Calculations on perovskite SmVO3 with PBEsol+DMFT yield an electronic heat capacity coefficient γ of 40.430 mJ/(mol K²).
Calculations on LaZrPd2Sb2 (P-3m1) with PBEsol+DMFT yield an electronic heat capacity coefficient γ of 6.288 mJ/(mol K²).
Calculations on YRu4Si6 (I-42m) with PBEsol+DMFT yield an electronic heat capacity coefficient γ of 17.80 mJ/(mol K²).
With PBEsol+DMFT, we obtain for Mn4Co3Al (Immm) an electronic heat capacity coefficient γ of 136.56 mJ/(mol K²).
Calculations on Ni5Ag (P4/mmm, no. 123) with PBEsol+DMFT yield an electronic heat capacity coefficient γ of 128.88 mJ/(mol K²).
With PBEsol+DMFT, we obtain for TiPdSi (Pnma, no. 62) an electronic heat capacity coefficient γ of 0.990 mJ/(mol K²).
With PBEsol+DMFT, we obtain for Ni8SiGe7 (R3, no. 146) an electronic heat capacity coefficient γ of 7.46 mJ/(mol K²).
Calculations on PdAl2 (I4/mmm) with PBEsol+DMFT yield an electronic heat capacity coefficient γ of 1.473 mJ/(mol K²).
With PBEsol+DMFT, we obtain for epsilon-Ti2N (-2.4% (100) biaxial strain) an electronic heat capacity coefficient γ of 4.260 mJ/(mol K²).
With PBEsol+DMFT, we obtain for Mg2Hf2Mn (I4/mmm, no. 139) an electronic heat capacity coefficient γ of 8.130 mJ/(mol K²).
Calculations on Co6CdCu2Si3 (Cmmm) with PBEsol+DMFT yield an electronic heat capacity coefficient γ of 25.94 mJ/(mol K²).
With PBEsol+DMFT, we obtain for NbW4Mo (C2/m, no. 12) an electronic heat capacity coefficient γ of 5.736 mJ/(mol K²).
With PBEsol+DMFT, we obtain for Au4Ni2Li3 (C2/m, no. 12) an electronic heat capacity coefficient γ of 16.929 mJ/(mol K²).
Calculations on VTiCN (R-3m, no. 166) with PBEsol+DMFT yield an electronic heat capacity coefficient γ of 5.972 mJ/(mol K²).
Calculations on Zr3V3SiAs2 (P-62m, no. 189) with PBEsol+DMFT yield an electronic heat capacity coefficient γ of 84.420 mJ/(mol K²).
Calculations on the PdPt2NiGe2 (11-20) surface (P3m1, no. 156) (t_film = 4.0 Å) with PBEsol+DMFT yield an electronic heat capacity coefficient γ of 8.580 mJ/(mol K²).
Calculations on HfFe2Al (Fm-3m, no. 225) with PBEsol+DMFT yield an electronic heat capacity coefficient γ of 24.860 mJ/(mol K²).
Calculations on the (0001) surface of Pd3AuSb8 (R-3) (3.8 Å film) with PBEsol+DMFT yield an electronic heat capacity coefficient γ of 14.12 mJ/(mol K²).
Experiment gives CoSi2 (Fm-3m) a Sommerfeld coefficient of 3.69 mJ/(mol K²) (low-temperature specific heat). With PBEsol+DMFT, we obtain for fluorite-type CoSi2 (Fm-3m, no. 225) an electronic heat capacity coefficient γ of 2.553 mJ/(mol K²).
Calculations on a (10-10)-oriented film of Ta2Fe3Co (~12 Å thick, indexed on the ordered crystal's axes, outermost Fe replaced by Mo) with PBEsol+DMFT yield an electronic heat capacity coefficient γ of 47.838 mJ/(mol K²).
With PBEsol+DMFT, we obtain for NbW3 (Immm) (at 8 GPa) an electronic heat capacity coefficient γ of 3.424 mJ/(mol K²).
Calculations on L12 VRh3 with PBEsol+DMFT yield an electronic heat capacity coefficient γ of 6.376 mJ/(mol K²).
With PBEsol+DMFT, we obtain for HfV2S4Se2 (P-3m1, no. 164) an electronic heat capacity coefficient γ of 45.378 mJ/(mol K²).
Calculations on Pt2Ni3 (I4/mmm, no. 139) with PBEsol+DMFT yield an electronic heat capacity coefficient γ of 48.500 mJ/(mol K²).
Calculations on WVTe4 (Cmm2, no. 35) with PBEsol+DMFT yield an electronic heat capacity coefficient γ of 12.336 mJ/(mol K²).
Calculations on NbSnS2Se2 (C2/m, no. 12) with PBEsol+DMFT yield an electronic heat capacity coefficient γ of 7.860 mJ/(mol K²).
With PBEsol+DMFT, we obtain for TiV5Pt2 (P-4m2) an electronic heat capacity coefficient γ of 25.904 mJ/(mol K²).
With PBEsol+DMFT, we obtain for Ti6W5Al (Immm, no. 71) an electronic heat capacity coefficient γ of 31.18 mJ/(mol K²).
With PBEsol+DMFT, we obtain for the MgScIrNi (110) surface (F-43m, no. 216) (t_film = 4.4 Å) an electronic heat capacity coefficient γ of 4.352 mJ/(mol K²).
With PBEsol+DMFT, we obtain for Cr3Ru4Zn (R-3m, no. 166) an electronic heat capacity coefficient γ of 58.992 mJ/(mol K²).
With PBEsol+DMFT, we obtain for Au5NiSb (P4/mmm, no. 123) an electronic heat capacity coefficient γ of 14.035 mJ/(mol K²).
With PBEsol+DMFT, we obtain for ScTi2N3 (P-3m1, no. 164) (fixed ScHf2N3 cell) an electronic heat capacity coefficient γ of 7.080 mJ/(mol K²).